Simulation summary

We ran TM on GaCl3 in P21/c (at 8 GPa) and found that its conduction-band effective mass is 0.64 m₀. We ran r²SCAN+rVV10+SOC on MgHg2ZnTe4 in P-4m2 and found that its conduction-band effective mass is 0.06 m₀. We ran r²SCAN+U on Ba2MnPuO6 in Fm-3m and found that its conduction-band effective mass is 1.10 m₀. When Lu2IClBr4 in P1 is calculated with rVV10 (remark: doubtful), the conduction-band effective mass is 0.85 m₀. We ran r²SCAN+rVV10 on NaEuCl4 in P2/c and found that its conduction-band effective mass is 7.20 m₀. We ran LDA on B8 magnesium telluride (+2% [11-20] uniaxial strain) and found that its conduction-band effective mass is 0.28 m₀. We ran SCAN on Ca2MgS3 in P-3m1 and found that its conduction-band effective mass is 0.45 m₀. We ran LDA on TiSiO4 in I41md and found that its conduction-band effective mass is 1.79 m₀. In experiments on CuInSe2 (I-42d), the electron mass is 0.09 m_e (n-type). We ran HSE06 + SOC on chalcopyrite CuInSe2 in I-42d and found that its conduction-band effective mass is 0.09 m₀. We ran HSE06 with spin-orbit coupling where it matters, over all directions on Zn2VN3 in Cmc2_1 and found that its conduction-band effective mass is 0.82 m₀. When NaLiMg2I6 in Cm is calculated with GGA-PBEsol, the conduction-band effective mass is 0.29 m₀. When PbZn2O3 in Immm (under 10 GPa pressure) is calculated with TASK, the conduction-band effective mass is 0.83 m₀. We ran r²SCAN on Na3Cr3SnS8 in R-3m and found that its conduction-band effective mass is 0.53 m₀. We ran r²SCAN+U on MgCrV(PO4)2(OH)2 in P-1 and found that its conduction-band effective mass is 4.10 m₀. We ran GGA-PBEsol on MgZn2Cd3Se3Te3 in Cm (remark: doubtful: the gap is so narrow that the bands may be inverted) and found that its conduction-band effective mass is 0.07 m₀. We ran r²SCAN+D3(BJ) on Cu2ZnCdGa2S6 in P1 and found that its conduction-band effective mass is 0.17 m₀. We ran mBJ+SOC on MgTiIrAl in F-43m and found that its conduction-band effective mass is 0.80 m₀. We ran r²SCAN+U on PbNiCo3O8 in C2/m and found that its conduction-band effective mass is 0.69 m₀. When KNaTl2Cl4 in P2/m is calculated with r²SCAN+rVV10, the conduction-band effective mass is 0.72 m₀. When BaCu(PO4)Cl in P2_12_12_1 is calculated with r²SCAN, the conduction-band effective mass is 18.00 m₀. We ran r²SCAN+rVV10 on Ga3In2P4Sb in Cm (remark: doubtful) and found that its conduction-band effective mass is 0.09 m₀. We ran GGA-PBEsol on SrPdBr6 in R-3 and found that its conduction-band effective mass is 1.59 m₀. We ran r²SCAN+U on Mg6MnFeO8 in P4/mmm and found that its conduction-band effective mass is 0.36 m₀. When K2Li2HfS4 in C2/m is calculated with r²SCAN, the conduction-band effective mass is 0.58 m₀. We ran r²SCAN+rVV10 on C3H2K2O5 in P2_1/c and found that its conduction-band effective mass is 4.60 m₀. We ran r²SCAN+rVV10 on Cs2LiAsS4 in Cmc21 and found that its conduction-band effective mass is 1.00 m₀. We ran r²SCAN on Al2GeS4 in Cccm and found that its conduction-band effective mass is 0.77 m₀. When silicon disulfide (SiS2) in P6_322 is calculated with r²SCAN+rVV10, the conduction-band effective mass is 0.47 m₀. We ran r²SCAN+U on ZnNiSnF6 in P312 and found that its conduction-band effective mass is 5.10 m₀. We ran r²SCAN on Na2PuGeS4 in P2/m and found that its conduction-band effective mass is 31.00 m₀. We ran r²SCAN+rVV10 on C11H15N5O3S in P21 and found that its conduction-band effective mass is 21.00 m₀. We ran TASK on PtN2 in Pa-3 (-0.8% biaxial strain in the (001) plane) (remark: doubtful) and found that its conduction-band effective mass is 0.63 m₀.